Calculated properties

| compound | symmetry | functional | unit cell volume (Z = 2) [Å³] |
|---|---|---|---|
| Mg2CuScS4 | I-42m | MACE-MPA-0 (machine-learned potential) | 357.1 |